Computed values

r2SCAN gives ZrMo2O8 [Pmn21] a cell volume V of 398.7 Å³ and a number of formula units Z of 2.
LDA predicts that Al<sub>3</sub>BN<sub>4</sub> [P-43m, No. 215] has a cell volume V of 71.75 Å³ and a number of formula units Z of 1.
HSE06 predicts that Ca<sub>2</sub>O<sub>5</sub>W [P2<sub>1</sub>/c, No. 14] has a cell volume V (Z = 4) of 411.8 Å³.
r2SCAN+rVV10 predicts that Na2RuI6 [R-3] has a cell volume V (hexagonal axes) of 934.1 Å³ and a number of atoms in the cell of 27.
PBEsol gives GaInLi<sub>2</sub>S<sub>4</sub> [I-4, No. 82] a cell volume V of 336.7 Å³, a number of formula units Z of 2 and a volume per atom of 21.04 Å³.
r2SCAN+D4 gives gallium monosulfide (GaS) [R-3m, No. 166] a cell volume V (hexagonal axes, 12 atoms) of 261.2 Å³.
PBEsol predicts that Al<sub>2</sub>AsIn<sub>2</sub>Sb<sub>3</sub> [C2, No. 5] has a cell volume V (16 atoms) of 479.6 Å³.
PBEsol gives In2Al2PAs3 [Cmm2] a cell volume V of 395.0 Å³, a number of formula units Z of 2 and a volume per atom of 24.69 Å³.
HSE06 gives IrPtRhTi [Pmmm, No. 47] a cell volume V of 56.63 Å³ and a number of formula units Z of 1.
SevenNet-0+D3(BJ) (machine-learned potential) gives O<sub>6</sub>SnSr<sub>2</sub>Ti [I4/m, No. 87] a cell volume V (Z = 2) of 254.4 Å³.
r2SCAN+rVV10 predicts that CaCl<sub>5</sub>KSn [C2/c, No. 15] has a cell volume V of 995.8 Å³ and a number of atoms in the cell of 32.
r2SCAN+rVV10 predicts that BaFeMnP<sub>2</sub> [I-4m2, No. 119] (remark: doubtful: the cells may be in different spin or electronic states, so their differences needn't come from the stated change) has a cell volume V of 191.1 Å³ and a number of formula units Z of 2.
r2SCAN gives Au<sub>3</sub>Yb [Pmmn, No. 59] a cell volume V of 151.7 Å³ and a number of formula units Z of 2.
PBEsol gives MoTaW<sub>2</sub> [P4/mmm, No. 123] a cell volume V (Z = 1) of 63.88 Å³.
r2SCAN+rVV10 gives AuKS [Cmcm, No. 63] a cell volume V of 315.2 Å³ and a number of atoms in the cell of 12.
PBE gives zinc-blende aluminum monophosphide a cell volume V (8 atoms) of 167.4 Å³.
MACE-MPA-0+D3(BJ) (machine-learned potential) predicts that LiNO2 [Imm2] has a cell volume V of 82.20 Å³ and a number of atoms in the cell of 8.
r2SCAN+U predicts that copper(I) orthovanadate (Cu<sub>3</sub>VO<sub>4</sub>) [I-42m, No. 121] has a cell volume V (Z = 2) of 187.8 Å³.
r2SCAN gives Ca<sub>6</sub>NOSn<sub>2</sub> [Fm-3m, No. 225] a cell volume V (Z = 4) of 911.6 Å³.
EAM (force field) predicts that CoCu [Cmmm, No. 65] has a cell volume V (Z = 2) of 46.78 Å³.
r2SCAN gives Au<sub>2</sub>MgS<sub>2</sub>SeSiTe [Cc, No. 9] a cell volume V of 793.1 Å³ and a number of formula units Z of 4.
PBE+U gives BFMn<sub>2</sub>O<sub>3</sub> [Pnma, No. 62] a cell volume V of 320.6 Å³ and a number of formula units Z of 4.
r2SCAN+rVV10 predicts that TaNiSi2 [Cmcm] has a cell volume V of 216.4 Å³ and a number of formula units Z of 4.
PET-OMat-S (machine-learned potential) predicts that Mo<sub>2</sub>N<sub>5</sub>W<sub>3</sub> [Cm, No. 8] has a cell volume V of 205.7 Å³ and a number of formula units Z of 2.
r2SCAN predicts that Cu<sub>2</sub>In<sub>4</sub>La [Pnma, No. 62] has a cell volume V of 605.1 Å³ and a number of atoms in the cell of 28.
MACE-MPA-0 (machine-learned potential) predicts that Na3ScCl6 [P21/c] has a cell volume V of 492.9 Å³ and a number of atoms in the cell of 20.
SG4 predicts that Al<sub>2</sub>LaPt<sub>3</sub> [P6/mmm, No. 191] has a cell volume V (6 atoms) of 106.7 Å³ and a volume per atom of 17.78 Å³.
PBE gives Al<sub>2</sub>Hf<sub>3</sub>PtTi<sub>3</sub> [Amm2, No. 38] a cell volume V (18 atoms) of 339.2 Å³.
vdW-DF-cx gives magnesium aluminium hydride (MgAl<sub>2</sub>H<sub>8</sub>) [C2, No. 5] a cell volume V (22 atoms) of 229.0 Å³.
r2SCAN predicts that GaHKP [P3m1, No. 156] has a cell volume V of 79.55 Å³ and a number of formula units Z of 1.
r2SCAN-L gives IrScYZn [F-43m, No. 216] a cell volume V of 308.3 Å³, a number of atoms in the cell of 16 and a volume per atom of 19.27 Å³.
PBEsol predicts that F<sub>3</sub>FeH<sub>6</sub>O<sub>3</sub> [R3m, No. 160] (remark: not the ground state; doubtful) has a cell volume V (hexagonal axes, 39 atoms) of 373.9 Å³.